CsRb2Al3F12 [R-3m] by r2SCAN -> energy separation between the two highest valence bands 0.00 eV